{"formula": "Cs2ZnTiS4 (cesium zinc titanium sulfide)", "sg": "Fddd, no. 70", "xc": "DFT (r2SCAN)", "conventional cell volume [Å³]": 2008, "number of atoms in the cell": 64}
{"formula": "AgCu2Sb (silver copper antimonide)", "sg": "F-43m, no. 216", "xc": "DFT-PBEsol", "conventional cell volume (16 atoms) [Å³]": 259.0, "volume per atom [Å³]": 16.19}
{"formula": "chalcopyrite AgInTe2", "xc": "r²SCAN+SOC", "conventional cell volume (Z = 4) [Å³]": 545.8}
{"formula": "GdY3O6 (gadolinium yttrium oxide)", "sg": "Ia-3, no. 206", "xc": "DFT (r2SCAN)", "conventional cell volume [Å³]": 1211, "number of atoms in the cell": 80}